Simulation summary

formula & symmetry & functional & remark & result \\
\hline
intermetallic MgYRh & Pnma, no. 62 & SevenNet-0 (machine-learned potential) & - & unit cell volume (12 atoms) 251.7 Å³ \\
Y$_2$CTe & P6$_3$/mmc, no. 194 & r2SCAN+rVV10 & - & unit cell volume 178.2 Å³; number of atoms in the cell 8 \\
K3Ca2F7 & I4/mmm & MS0 & - & unit cell volume (Z = 2) 438.0 Å³ \\
hafnium titanium oxide (HfTi$_3$O$_8$) & Pm, no. 6 & GGA-PBE & - & unit cell volume 215.0 Å³; number of formula units Z 1; volume per atom 17.92 Å³ \\
tungsten carbide (W$_4$C$_3$) & Cmmm, no. 65 & r²SCAN & - & unit-cell volume 157.3 Å³; number of atoms in the cell 14; volume per atom 11.23 Å³ \\
barium bismuth copper sulfide (BaBiCuS$_3$) & P4/nmm, no. 129 & r²SCAN & - & unit cell volume (12 atoms) 289.2 Å³ \\
SrAgTeBr & P4/nmm, no. 129 & PET-OMAD-S (machine-learned potential) & - & unit cell volume (8 atoms) 215.5 Å³; volume per atom 26.94 Å³ \\
W2CuAl5 & P4/mmm & GGA-PBEsol & - & unit cell volume (Z = 1) 115.7 Å³; volume per atom 14.47 Å³ \\
Na4LiH5 & I4/mmm & GGA-PBEsol & - & unit-cell volume 255.5 Å³; number of atoms in the cell 20 \\
barium strontium mercury germanide (BaSrHgGe) & P4/nmm, no. 129 & r²SCAN & - & conventional cell volume (8 atoms) 254.7 Å³; volume per atom 31.84 Å³ \\
intermetallic Nb$_5$Cr & P4/mmm, no. 123 & GGA-PBEsol & - & volume of the unit cell (Z = 1) 98.52 Å³ \\
Bi$_9$O$_8$Te$_3$ & C2/m, no. 12 & r²SCAN & - & unit cell volume 827.6 Å³; number of formula units Z 2 \\
gold rhodium sulfide (AuRhS$_2$) & R$\bar{3}$m, no. 166 & SevenNet-l3i5 (machine-learned potential) & - & volume of the conventional unit cell (hexagonal axes, Z = 3) 235.7 Å³; volume per atom 19.64 Å³ \\
Al$_5$As$_4$Sb & I$\bar{4}$m2, no. 119 & PET-MAD-S 1.6 (machine-learned potential) & - & unit cell volume (20 atoms) 483.2 Å³ \\
intermetallic HfNb$_2$Pt & P4$_2$/mmc, no. 131 & GGA-PBEsol & - & unit-cell volume 140.4 Å³; number of formula units Z 2 \\
scandium bismuth oxide (ScBiO$_3$) & R3c, no. 161 & GGA-PBEsol & - & unit-cell volume (hexagonal axes) 403.6 Å³; number of atoms in the cell 30 \\
intermetallic Y$_6$NiIr & Pmc2$_1$, no. 26 & r²SCAN & - & unit cell volume 432.0 Å³; number of formula units Z 2; volume per atom 27.00 Å³ \\
Cu$_2$Bi$_2$HfO$_4$S$_2$ & Fmmm, no. 69 & GGA-PBEsol & - & unit cell volume 623.4 Å³; number of atoms in the cell 44; volume per atom 14.17 Å³ \\
MoZnSb & I4mm & TM & - & conventional cell volume (6 atoms) 100.2 Å³; volume per atom 16.69 Å³ \\
alpha-diarsenic tritelluride & C2/m, no. 12 & LDA & - & cell volume V 550.8 Å³; number of atoms in the cell 20 \\
intermetallic CaNiLiGa & R3m, no. 160 & r²SCAN & - & unit-cell volume (hexagonal axes) 224.5 Å³; number of formula units Z 3; volume per atom 18.71 Å³ \\
beta-Fe$_2$PO$_5$ & - & GGA-PBEsol & - & unit-cell volume 355.2 Å³; number of formula units Z 4 \\
HgZn$_2$SSe$_2$ & P1, no. 1 & GGA-PBEsol & doubtful: it relaxed to a cell whose proportions differ from the given one's by over 8% & cell volume (Z = 1) 138.7 Å³ \\
In$_4$GeSb$_2$S & I$\bar{4}$2m, no. 121 & GGA-PBEsol & - & volume of the conventional unit cell 496.0 Å³; number of formula units Z 2 \\
TiCr$_2$SiC$_4$ & P3m1, no. 156 & GGA-PBEsol & - & volume of the unit cell (Z = 1) 85.66 Å³ \\
intermetallic La$_3$NiBi & Pnma, no. 62 & r2SCAN+rVV10 & - & unit cell volume 609.0 Å³; number of formula units Z 4 \\
intermetallic FePd$_3$ & P6$_3$/mmc, no. 194 & r²SCAN & - & unit cell volume 230.2 Å³; number of atoms in the cell 16 \\
caesium tin iodide & Pnma, no. 62 & r2SCAN+D3 & it relaxed far from the starting structure & cell volume V (Z = 4) 921.4 Å³; volume per atom 46.07 Å³ \\
SeO2 & P212121 & GGA-PBEsol & - & volume of the unit cell 174.7 Å³; number of formula units Z 4 \\
iridium silicide (Ir$_4$Si$_3$) & R$\bar{3}$m, no. 166 & r²SCAN & - & unit cell volume (hexagonal axes) 1198 Å³; number of atoms in the cell 84 \\
LiScZrCoCu$_2$Al$_3$ & Pm, no. 6 & r²SCAN & - & volume of the unit cell (Z = 1) 141.4 Å³ \\
B5As2Sb3 & Imm2 & r²SCAN & - & cell volume (Z = 2) 325.3 Å³ \\